Computed values

LiScO2 (I41/amd, #141) by PET-OMat-S (machine-learned potential) → cell volume V 166.3 Å³, number of formula units Z 4
quaternary Heusler CrFeCoGa by DFT-PBEsol (remark: doubtful) → conventional cell volume (16 atoms) 184.3 Å³, volume per atom 11.52 Å³
Y2AsPO8 (I-4m2, #119) by DFT-PBE → volume of the conventional unit cell 310.1 Å³, number of formula units Z 2, volume per atom 12.92 Å³
HfNb2 (Fd-3m, #227) by SevenNet-l3i5 (machine-learned potential) → unit-cell volume 476.4 Å³, number of atoms in the cell 24
ScYO2 (R-3m, #166) by HISS → unit cell volume (hexagonal axes) 186.0 Å³, number of formula units Z 3, volume per atom 15.50 Å³
Se (C2/m, #12) by WC → unit cell volume (6 atoms) 135.1 Å³
In2Ga2PSb3 (P3m1) by LAK → cell volume (8 atoms) 253.0 Å³, volume per atom 31.63 Å³
ScAg2Al (Fm-3m, #225) by WC → cell volume 277.1 Å³, number of atoms in the cell 16, volume per atom 17.32 Å³
TbNbO4 (C2/c, #15) by DFT (r2SCAN) → cell volume (Z = 4) 297.8 Å³
Y5Mg4Cu (P4/mmm) by DFT (r2SCAN) → volume of the conventional unit cell 262.1 Å³, number of atoms in the cell 10
ZnTeMoO6 (P21212, #18) by r2SCAN+rVV10 → unit cell volume 231.8 Å³, number of atoms in the cell 18
CsCl-type CoSi by DFT (r2SCAN) → volume of the conventional unit cell (2 atoms) 21.10 Å³
ScTa2B6 (R-3m, #166) by DFT-PBE → unit cell volume (hexagonal axes) 251.4 Å³, number of atoms in the cell 27
Bi2O3 (Fd-3m, #227) by PET-OMAD-S+D3(BJ) (machine-learned potential) → unit-cell volume (Z = 16) 1316 Å³
La2SbS5 (Aea2, #41) by DFT (r2SCAN) → cell volume (Z = 8) 1739 Å³, volume per atom 27.17 Å³
La2Ni3AgAs4 (P-4m2, #115) by DFT (r2SCAN) → volume of the unit cell 180.8 Å³, number of formula units Z 1
Pt2PdCoSi4 (Pm, #6) by DFT-PBE → unit cell volume 114.5 Å³, number of atoms in the cell 8
YbAgSn (P-6m2) by DFT (r2SCAN) → volume of the unit cell (9 atoms) 214.0 Å³, volume per atom 23.78 Å³
Nd2Ir (Pnma, #62) by DFT (r2SCAN) → volume of the unit cell 320.4 Å³, number of formula units Z 4, volume per atom 26.70 Å³
InGaAlSb3 (P3m1) by DFT-PBE → conventional cell volume (Z = 1) 194.4 Å³
CaCO3 (Cmcm, #63) by DFT (r2SCAN) → unit cell volume 252.8 Å³, number of formula units Z 4
Sc3Fe2Si3 (Cmcm, #63) by DFT (LDA) → unit cell volume (Z = 4) 476.7 Å³
TiPd6Ag (P4/mmm, #123) by DFT (r2SCAN) → cell volume (8 atoms) 121.0 Å³, volume per atom 15.12 Å³
CuSe (P42/mmc) by AM05+U → volume of the unit cell 82.76 Å³, number of formula units Z 2, volume per atom 20.69 Å³
gray As by DFT-PBE → cell volume (hexagonal axes, 6 atoms) 135.5 Å³
Cs4H4Se3S (Cm, #8) by DFT (r2SCAN) → unit cell volume (Z = 2) 805.2 Å³
TiCo2Al3 (P4/mmm, #123) by PET-OMat-S (machine-learned potential) → cell volume (6 atoms) 78.57 Å³
PdCd2Al (Pm, #6) by MACE-MPA-0 (machine-learned potential) → conventional cell volume (8 atoms) 154.8 Å³
Ag2CuIn (Pmn21) by DFT (r2SCAN) → unit-cell volume (Z = 2) 135.3 Å³
ZrCo3B2 (P6/mmm) by DFT-PBE → cell volume (6 atoms) 61.90 Å³
ScCu6Al6 (Immm, #71) by DFT (r2SCAN) → unit cell volume (26 atoms) 359.8 Å³
TaNb2Pd8 (C2/m) by DFT (r2SCAN) → volume of the unit cell (22 atoms) 341.4 Å³, volume per atom 15.52 Å³